Simulation summary

| Compound | Space group | System | Theory | Result |
|---|---|---|---|---|
| Al₃P₂As | Imm2, no. 44 | - | WC | harmonic average of the effective mass of holes over crystal directions 0.300 m_0 |
| NaTaN₂ (sodium tantalum nitride) | R3̄m, no. 166 | -1.6% biaxial strain in the (11-20) plane | PBEsol | average volume per atom 11.4 Å3/atom |